formula, space group, theory, longitudinal sound speed of a polycrystal [km/s], shear sound speed of a polycrystal [km/s], Debye temperature from the elastic constants [K]
tetragonal ordered Ge0.25Si0.75, "I-42d, #122", "r2SCAN, from the elastic constants", 7.55, 4.59, 547